Simulation summary

Compound	Symmetry	System	Method	Remark	Formation energy [eV/atom]	experimental value
B2 CoGa	Pm-3m	-	HSE06	-	-0.1	formation enthalpy = -71 kJ/mol (B2)
PdAg2Au2	#47	superlattice with a 1 + 1 repeat	HSE06	doubtful: it includes the strain energy of another functional's geometry	-0.1	-
ordered Ba0.5Sr0.5As	#8	-	r²SCAN+rVV10	-	-1.2	-
ScCo2Al	#225	-	r²SCAN	-	-0.4	-